First-principles data

rhombohedral Zn2ScAl3O8 (space group R-3m, no. 166); PBEsol; calculated band gap 3.6 eV
tetragonal BaMg4Si2 (space group P42/mnm, no. 136); r²SCAN; magnetic moment 0.0 μB per atom